Within LDA, triclinic Ag3Te6BrCl2 (P1) (remark: doubtful: it includes the strain energy of another functional's geometry) is found to have a formation energy of -0.2 eV per atom.
Experimentally, Ti5Si3 (P63/mcm) has a formation enthalpy of -579 kJ/mol (hexagonal). hexagonal Ti5Si3 (P6_3/mcm) was studied in r²SCAN, where its formation energy equals -0.8 eV per atom.
Within r²SCAN, hexagonal Y2ScGa6 (P6/mmm) is found to have a formation energy of -0.7 eV per atom.
Within r²SCAN+rVV10, monoclinic C4H6CdN8S2 (P2_1/c) is found to have a formation energy of 0.0 eV per atom.
Within r²SCAN+rVV10, HgCdO2 (C2/m) is found to have a formation energy of -0.9 eV per atom.
Within r²SCAN+rVV10, RuAu5 (Cmmm) is found to have a formation energy of 0.2 eV per atom.
Within r²SCAN+rVV10, rhombohedral Cs6SnCl8 (R-3) is found to have a formation energy of -2.1 eV per atom.
Rb8HBr3Cl4 (R-3m) was studied in r²SCAN+rVV10, where its formation energy equals -1.9 eV per atom.